First-principles data

LuScIn4S8 (C2/m) / optB88-vdW / density of states within about 0.4 eV of the Fermi energy: 0.393 states/eV per atom